According to HSE06, a Se vacancy in ordered CdTe0.25Se0.5S0.25 (I-42m) (remark: further charges may be stable) has a (2+/0) transition level above the valence band of 1.13 eV and a (2+/0) transition level below the conduction band of 0.43 eV.
According to r2SCAN+rVV10 with HSE06 band edges, a F dopant on a Te site in In3BiTe6 (P21/m) (Wyckoff position 2e at (0.21, 0.25, 0.57)) (remark: further charges may be stable) has a (+/-) transition level above the valence band of 0.22 eV and a (+/-) transition level below the conduction band of 0.02 eV.